Q: What does DFT (r2SCAN) give for NbHfC$_{2}$ in C2/m?
A: The density is 10.39 g/cm³, the energy above competing phases is 0 meV/atom and the states at Fermi level is 0.26 per eV per atom.

Task: estimate the DFT (r2SCAN) result for Sc2HfCo3 in P4/mmm.
Answer: nearest neighbours (Hf–Co) 2.69 Å and nearest neighbours (Sc–Co) 2.72 Å

Task: estimate the DFT (r2SCAN) result for LaRh2PdB in P4/mmm.
Answer: interband ε2 (3 eV) 15 and interband ε2 (5 eV) 11

Task: estimate the DFT (r2SCAN) result for IrFe$_{3}$Nb$_{2}$ in R$\bar{3}$m.
Answer: resistivity times mean free path along worst axis 17.8 ×10⁻¹⁶ Ω m²

Task: estimate the r2SCAN+rVV10 result for Pm-3m PrCd(100) on P42/nmc ZrO2(100) (remark: this method failed a lab check: work of separation).
Answer: work of separation 1.63 J/m²

Task: estimate the DFT (r2SCAN) result for the (001) surface of NbFeAs in Pnma (ending in Fe over As).
Answer: surface energy 1.6 J/m2

Q: What does DFT (r2SCAN) give for TaEu$_{6}$O$_{12}$ in R$\bar{3}$?
A: The net moment is 1.8 μB/atom.

Q: What does r2SCAN+rVV10 give for Ac$_{2}$YK$_{3}$S$_{6}$ in C2/m?
A: The volume is 29 Å³/atom.